Ag2 Cd1 S1 Sn1 Te3 (Cm) / HSE06 / cell volume: 503.9 Å³ / number of atoms in the cell: 16 / volume per atom: 31.49 Å³
Ca2 Cr2 O5 (P4/mmm) / HSE06 (remark: not the ground state) / cell volume (9 atoms): 107.1 Å³